Cs2AgBiBr6 [Fm-3m] by PET-MAD-S 1.6 (machine-learned potential) => unit cell volume 1456 Å³, number of atoms in the cell 40, volume per atom 36.40 Å³
GaScIn$_2$N$_4$ [I-4m2, no. 119] by PBEsol => unit cell volume 184.8 Å³, number of atoms in the cell 16
ThTe [Pm-3m, no. 221] by PBEsol => unit cell volume (Z = 1) 54.88 Å³
BaGa$_2$HfO$_6$ [I-42m, no. 121] by SevenNet-0 (machine-learned potential) => conventional cell volume 239.0 Å³, number of formula units Z 2, volume per atom 11.95 Å³
Pd$_2$InAs [Pmn2$_1$, no. 31] by r²SCAN => volume of the conventional unit cell (Z = 2) 142.8 Å³
K2BaSi4 [Ima2] by PBE => unit cell volume 1728 Å³, number of formula units Z 8, volume per atom 30.87 Å³
LiPt [P-6m2, no. 187] by PBE => unit cell volume (2 atoms) 27.82 Å³, volume per atom 13.91 Å³
Mg$_2$InHf$_3$Ir$_6$ [Immm, no. 71] by r²SCAN+rVV10 => unit-cell volume (Z = 2) 388.0 Å³, volume per atom 16.17 Å³
Rb$_2$TeBr$_6$ [I4/m, no. 87] by r²SCAN => unit cell volume (Z = 2) 644.9 Å³
Sc3WHf3N8 [R-3m] by PBEsol => conventional cell volume (hexagonal axes, Z = 3) 523.9 Å³
SiSbSe3 [R-3] by MACE-MPA-0+D3(BJ) (machine-learned potential) => cell volume V (hexagonal axes, Z = 6) 778.4 Å³, volume per atom 25.95 Å³
K4W2O6S2·3H2O [C2/c] by r²SCAN => volume of the unit cell 1512 Å³, number of atoms in the cell 92
MnZrF6 [P63/mmc] by r²SCAN => unit cell volume (16 atoms) 278.9 Å³
LiCaRuGa$_3$ [R3m, no. 160] by r²SCAN => conventional cell volume (hexagonal axes, 18 atoms) 315.3 Å³
TiPtNiAl [F-43m, no. 216] by r²SCAN => unit cell volume 222.5 Å³, number of formula units Z 4
Sc$_2$O$_3$ [R-3c, no. 167] by PET-OMat-S+D3(BJ) (machine-learned potential) => volume of the unit cell (hexagonal axes) 351.5 Å³, number of formula units Z 6
Na$_2$LaSb$_4$O$_{12}$Br [R-3, no. 148] by r²SCAN+rVV10 => volume of the conventional unit cell (hexagonal axes) 957.0 Å³, number of formula units Z 3
La$_2$Pd$_4$Al$_3$Si [P-4m2, no. 115] by HISS => unit cell volume (Z = 1) 193.1 Å³, volume per atom 19.31 Å³
KNi2CrO6 [P-31m] by r²SCAN+rVV10 => volume of the unit cell (10 atoms) 131.4 Å³
β-MoO$_3$ [P2$_1$/c, no. 14] by r²SCAN => conventional cell volume 217.8 Å³, number of formula units Z 4
Ag$_3$Sn$_2$ [Pnma, no. 62] by r²SCAN+rVV10 => cell volume 416.0 Å³, number of atoms in the cell 20
Hf$_2$GeSiO$_8$ [P3m1, no. 156] by MACE-MPA-0 (machine-learned potential) => volume of the conventional unit cell (12 atoms) 290.8 Å³, volume per atom 24.23 Å³
AuAg$_4$Zn$_4$ [I4/mmm, no. 139] by SevenNet-0 (machine-learned potential) => unit cell volume (Z = 2) 297.9 Å³, volume per atom 16.55 Å³
ZrPd$_6$Ga [Amm2, no. 38] by PET-OMat-S (machine-learned potential) => conventional cell volume 756.2 Å³, number of formula units Z 6